Computed values

Sn2SiO6 [P2_1/c]
functional: r2SCAN+rVV10
magnetic moment: 0.00 μB/formula unit

CsSc3Rh2Sn [I4/mmm]
functional: r²SCAN
magnetic moment per formula unit: 0.00 μB

MnFeCo2Al3 [I4mm]
functional: r²SCAN
magnetic moment: 0.00 μB per formula unit

HfZnPN [R-3m]
functional: GGA-PBEsol
total magnetic moment: 0.00 μB per formula unit

marcasite-type FeSe2
functional: r²SCAN
net magnetic moment: 0.00 μB/formula unit

CuAuInAlTe4 [I-4]
functional: r²SCAN
net magnetic moment: 0.00 μB per formula unit

GaCrO3 [C2/c]
functional: r2SCAN+U
net moment per formula unit: 0.00 μB

melilite-type Be2Nd2SiO7
functional: HSE
remark: other calculations of this phase find no net moment
total magnetic moment per formula unit: 6.0 μB

SnMo3Se8 [R-3]
functional: LDA
remark: another spin order may be lower
net moment per formula unit: 2.18 μB

LaSiTe3 [P2_1/c]
functional: r2SCAN+rVV10
magnetic moment: 0.00 μB/formula unit

Hf2O [P-3m1]
functional: HSE
magnetic moment: 0.00 μB/formula unit

TiSnO4 [Cmm2]
functional: r²SCAN
magnetic moment: 0.00 μB per formula unit

K2Mn5S6 [F222]
functional: r²SCAN
net moment per formula unit: 5.00 μB

Fe5Sn [Cmmm]
functional: GGA-PBEsol
net moment: 10.99 μB/formula unit

NaV8O13 [P1]
functional: PBE+U
remark: another spin order may be lower
total magnetic moment: 0.99 μB/formula unit

CoNi2Cu [P4mm]
functional: GGA-PBE
remark: another spin order may be lower
total magnetic moment per formula unit: 2.71 μB

rocksalt PbPo
functional: r2SCAN+rVV10
magnetic moment per formula unit: 0.00 μB

Co3NiAg2Al15 [Cm]
functional: GGA-PBEsol
remark: another spin order may be lower
net moment: 1.37 μB/formula unit

Rh2Co3Ru [P-1]
functional: GGA-PBEsol
remark: another spin order may be lower
magnetic moment: 4.83 μB per formula unit

TiVN2 [R-3m]
functional: r²SCAN
total spin moment per formula unit: 0.00 μB

CsCuCoS2 [I-4m2]
functional: GGA-PBEsol
remark: other calculations of this phase find no net moment
magnetic moment per formula unit: 2.63 μB

WSi2 [C222]
functional: GGA-PBEsol
magnetic moment: 0.00 μB per formula unit

Mg2Ag3Ga [Cmmm]
functional: r²SCAN
magnetic moment per formula unit: 0.00 μB

NbS2Cl2 [C2/c]
functional: r2SCAN+rVV10
net magnetic moment: 0.00 μB/formula unit